First-principles data

We ran r2SCAN+D3 on Fe2BP3O12 (P6_3/m, no. 176) (remark: D3 may have made this false) and found that its unit cell volume is 410.4 Å³ and its number of atoms in the cell is 36.
We ran vdW-DF2 on Hf4SiC2As (P-6m2, no. 187) and found that its unit-cell volume (8 atoms) is 133.7 Å³.
We ran DFT (r2SCAN) on TiSiGe (Fdd2) and found that its conventional cell volume is 357.8 Å³ and its number of atoms in the cell is 24.
When rock-salt potassium bromide is calculated with SCAN, the unit cell volume (8 atoms) is 283.3 Å³.
We ran SevenNet-l3i5+D3(BJ) (machine-learned potential) on Hg2SeTe (C2) and found that its unit-cell volume is 1031 Å³ and its number of formula units Z is 8.
When LaIrAg (Imma, no. 74) is calculated with DFT-PBEsol, the cell volume V (12 atoms) is 237.0 Å³ and the volume per atom is 19.75 Å³.
When molybdic oxide (MoO3) (P-42_1m, no. 113) is calculated with r2SCAN+rVV10, the unit cell volume is 224.5 Å³ and the number of formula units Z is 4.
When KSc2OTe2 (P4/mmm, no. 123) is calculated with DFT (r2SCAN), the volume of the unit cell is 154.1 Å³ and the number of atoms in the cell is 6.
When CaIrAl3Ga3 (P4mm, no. 99) is calculated with SevenNet-0 (machine-learned potential), the volume of the conventional unit cell (Z = 1) is 153.6 Å³.
When MoVN2 (P-6, no. 174) is calculated with DFT (r2SCAN), the cell volume (12 atoms) is 111.5 Å³.
We ran DFT (r2SCAN) on ZrTi2Ni9 (R-3m, no. 166) and found that its unit-cell volume (hexagonal axes, Z = 3) is 427.4 Å³.
When TlAgSrF6 (P4_2nm, no. 102) is calculated with DFT (r2SCAN), the unit-cell volume is 317.9 Å³ and the number of formula units Z is 2.
When La4Mn3FeSi4 (Pmm2) is calculated with DFT-PBEsol, the cell volume is 235.7 Å³ and the number of formula units Z is 1.
When TiRu2Al3 (P4/mmm, no. 123) is calculated with vdW-DF-cx, the conventional cell volume is 85.42 Å³ and the number of formula units Z is 1.
When manganese dibromide (MnBr2) (C2/m, no. 12) is calculated with rev-vdW-DF2, the volume of the conventional unit cell is 157.2 Å³ and the number of atoms in the cell is 6.
When HfTi2MoN4 (P-3m1, no. 164) is calculated with DFT-PBEsol, the volume of the unit cell (8 atoms) is 81.49 Å³.
When B1 silver(I) bromide is calculated with PBE+D3(BJ), the unit-cell volume is 188.9 Å³ and the number of atoms in the cell is 8.
We ran DFT (r2SCAN) on YMn4B4 (P2/c, no. 13) and found that its cell volume V is 198.0 Å³, its number of formula units Z is 2 and its volume per atom is 11.00 Å³.
We ran DFT (r2SCAN) on Y3Ni8Pd (R3m, no. 160) and found that its unit cell volume (hexagonal axes, 36 atoms) is 516.2 Å³.
When Ag2PbSiS4 (Aem2, no. 39) is calculated with MACE-MPA-0 (machine-learned potential), the unit cell volume is 787.7 Å³ and the number of formula units Z is 4.
When Ba2PbS3 (P-3m1) is calculated with hybrid DFT (HSE06), the unit-cell volume is 184.1 Å³ and the number of atoms in the cell is 6.
We ran DFT-PBEsol on Ta2WSiC4 (P3m1) and found that its volume of the unit cell (8 atoms) is 101.5 Å³.
We ran r2SCAN+rVV10 on PdNi4S8 (F-43m, no. 216) and found that its unit cell volume is 855.4 Å³ and its number of formula units Z is 4.
We ran DFT (r2SCAN) on antifluorite lithium telluride (Fm-3m, no. 225) and found that its unit cell volume is 277.1 Å³ and its number of atoms in the cell is 12.